Calculated properties

[PBEsol] chalcopyrite AgFeSe2 (I-42d): cell volume (16 atoms) = 361.2 Å³
[PET-OMat-S (machine-learned potential)] Cd3BeZnSeTe4 (C222): unit cell volume (Z = 4) = 1226 Å³
[r2SCAN+U] Nd4Ni4O11 (P-1): unit-cell volume (38 atoms) = 443.5 Å³
[r2SCAN] AgCu2InSe4 (I-42m): unit cell volume = 379.5 Å³, number of formula units Z = 2
[r2SCAN+rVV10] La3Cu3As4 (I-43d): volume of the unit cell = 827.2 Å³, number of atoms in the cell = 40
[non-SCC DFTB (tight binding)] α-quartz SiO2 (P3121): unit cell volume (Z = 3) = 110.6 Å³
[HSE06+D3(BJ)] InBiS3 (C2/m): volume of the unit cell = 478.0 Å³, number of atoms in the cell = 20
[r2SCAN] Ca2LuSbO6 (R-3): cell volume (hexagonal axes, 30 atoms) = 391.5 Å³